| Compound | Symmetry | Case | Method | Magnetic-ion share of the DMFT DOS at the gap edge where that share is smaller (0 if gapless or if a wide band sets the gap) [%] |
|---|---|---|---|---|
| NiTi2S4 | C2/m | double counting: fixed, kelvin: 600 | PBEsol+DMFT at 600 K with a fixed double counting | 0.0 |